DFT results

sodium dysprosium tantalum oxide NaDy2TaO6 (R3), gap: G0W0 / the Bethe-Salpeter equation (on r2SCAN's bands) / BSE-calculated electron–hole binding energy of the lowest-lying spin-singlet exciton 1.147 eV / energy offset ΔE of the lowest optically bright exciton from the lowest singlet state 328 meV / energy spacing from the lowest singlet exciton (S_1) to the first nondark one 0.000 meV / total oscillator strength of the first bright excitonic transition 0.48 per nm³ / first bright exciton's oscillator strength in its most strongly absorbed polarisation 1.4 per nm³ / exciton singlet–triplet splitting 105.5 meV